{"compound": "RuHoSi", "space_group": "Pnma", "method": "r²SCAN", "photon-energy span of the hyperbolic band [eV]": 0.00, "C*": 3, "CIELAB L*": 73.9, "red–green coordinate a*": 3, "b* (yellowness/blueness)": 2, "minimum plasma energy over polarizations [eV]": 2.06}
{"compound": "ZrTaNb4N6", "space_group": "P3m1", "system": "W substituting for Nb (site 4 of 4), 1 in 16", "method": "r²SCAN", "DOS near E_F (about ±0.4 eV) [states/eV per atom]": 0.233}
{"compound": "MnSi2", "space_group": "P4/mmm", "method": "r²SCAN", "electronic density of states at the Fermi level N(E_F) [per eV per atom]": 0.35}
{"compound": "monoclinic hafnia", "space_group": "P21/c", "system": "tantalum at an interstitial site", "method": "r2SCAN with HSE06 band edges", "number of unpaired electrons in the +5 charge state": 0.00, "number of unpaired electrons in the +4 charge state": 1, "number of unpaired electrons in the +2 charge state": 1, "number of unpaired electrons in the +1 charge state": 0.00, "number of unpaired electrons in the 0 charge state": 1, "number of unpaired electrons in the -1 charge state": 0.00}
{"compound": "La2BeSb4", "space_group": "P-4m2", "method": "r2SCAN+rVV10", "DOS at E_F with SOC [per eV per atom]": 0.34}
{"compound": "InPt2Te3", "space_group": "P-3m1", "method": "r2SCAN+rVV10", "remark": "metallic, and in good metals electrons carry most of the heat", "B/G": 1.94, "speed of longitudinal sound waves [km s⁻¹]": 3.09, "transverse elastic wave velocity v_t [km s⁻¹]": 1.71, "mean acoustic wave velocity [km s⁻¹]": 1.90, "T_D [K]": 194, "κ_min [W m⁻¹ K⁻¹]": 0.43}
{"compound": "Mo2W2SSe7", "space_group": "P3m1", "system": "under biaxial strain of +0.5% in the (0001) plane", "method": "PBEsol", "hole eff. mass (directional harmonic avg.) [mₑ]": 1.087}
{"compound": "GaLiOS", "space_group": "Pmc21", "method": "r2SCAN shifted to the HSE06 gap", "refractive index at 589 nm for light polarized along a": 2.11, "refractive index n along [010] at λ = 589 nm": 1.99, "n (E ∥ c, λ = 589 nm)": 1.96}
{"compound": "Sc2CuTe2F4", "space_group": "P4/mmm", "method": "r2SCAN+rVV10", "density ρ [g cm⁻³]": 4.50, "energy relative to competing phases [meV per atom]": 256, "cohesive energy [eV atom⁻¹]": 4.91, "DOS at the Fermi level [per eV per atom]": 0.21}
{"compound": "La2Pd5Zn12", "space_group": "R-3m", "method": "r²SCAN", "mean Bader basin volume V_Bader of La [Å3]": 22.4, "mean Bader basin volume V_Bader of Pd [Å3]": 17.6, "mean Bader basin volume V_Bader of Zn [Å3]": 15.4}
{"compound": "Dy2O2S (dysprosium oxysulfide)", "space_group": "P-3m1", "method": "r²SCAN", "electron Fröhlich parameter α_e": 1.66, "polaronic binding energy of a conduction electron [meV]": 98, "effective mass of the electron polaron [mₑ]": 0.89, "hole–LO-phonon Fröhlich coupling α_h": 2.34, "polaron binding energy E_p (holes) [meV]": 140}
{"compound": "MgCdZnSe3", "space_group": "Imm2", "system": "(010) surface, 8.3 Å film", "method": "HISS", "surface electron affinity χ [eV]": 3.59}
{"compound": "P42/mnm SnO2(110) with a F-43m HoAuSn(110) overlayer, coincidence cell 2", "method": "r2SCAN+rVV10 with HSE06 band edges", "remark": "4f levels left out", "valence band step from the substrate to the film [eV]": 3.66, "conduction band step from the substrate to the film [eV]": 0.844}
{"compound": "Ag(111)/MgCO3(10−14)", "method": "r2SCAN+rVV10 with HSE06 band edges", "electron Schottky barrier [eV]": 2.73}
{"compound": "InCuTeS", "space_group": "Cc", "system": "neutral copper vacancy, Cu-rich chemical potentials", "method": "r2SCAN+rVV10", "unrelaxed E_form [eV]": 0.57}
{"compound": "GaMn2TiC2", "space_group": "P63/mmc", "method": "r²SCAN", "minimum Mn–C interatomic distance [Å]": 1.96, "minimum Ti–C interatomic distance [Å]": 2.16, "minimum Mn–Ga interatomic distance [Å]": 2.67}
{"compound": "P-3m1 BaMg2Bi2(0001) with a R-3c Al2O3(0001) overlayer", "method": "r2SCAN+rVV10 with HSE06 band edges", "valence band step from the substrate to the film [eV]": -5.07, "conduction band step from the substrate to the film [eV]": 2.56}
{"compound": "UCs4Se5", "space_group": "I4", "system": "at a temperature of 300 K", "method": "r2SCAN+rVV10", "median MFP of heat-carrying phonons [nm]": 9.5, "median velocity of the phonons responsible for heat conduction [km s⁻¹]": 1.0, "κ-weighted median phonon relaxation time [ps]": 7.9}
{"compound": "Au6Cu5Ti", "space_group": "Immm", "method": "r²SCAN", "mean Bader basin volume V_Bader of Ti [Å3]": 9.5, "mean Bader basin volume V_Bader of Cu [Å3]": 11.1, "mean Bader basin volume V_Bader of Au [Å3]": 19.0}
{"compound": "crystalline Ta3Pt gate electrode on HfO2, with 2 O/nm² at the interface", "method": "r²SCAN", "remark": "a learned potential made the glass", "electrode work function (WF) after interface cleavage [eV]": 4.779, "unrelaxed work of separation [J/m^2]": 3.782}
{"compound": "SnAu5", "space_group": "R32", "system": "(10-11) surface plane, terminated by a half layer of Sn, with Au beneath", "method": "r²SCAN", "isotropic part of the surface stress tensor (positive for tension) [N/m]": 0.9}
{"compound": "Ag5Zn", "space_group": "R32", "method": "r²SCAN", "electronic density of states at the Fermi level N(E_F) [per eV per atom]": 0.27}
{"compound": "Fe3Ta2Si", "space_group": "P63/mmc", "method": "r²SCAN", "net magnetic moment μ [μB/atom]": 0.00}
{"compound": "Be3Cd5S7Te", "space_group": "Cm", "system": "-2% strain applied along the [010] axis", "method": "r²SCAN", "hole eff. mass (directional harmonic avg.) [mₑ]": 0.560, "strain-induced change in total energy [meV per atom]": 2.058, "uniaxial stress σ (positive in tension) [GPa]": -1.424}